First-principles data

[r²SCAN] BaSm2PdO5 [#127], for T = 300 K: median phonon MFP for thermal transport = 12 nm, median heat-carrier speed = 2.5 km/s, median lifetime of the phonons responsible for heat conduction = 5.2 ps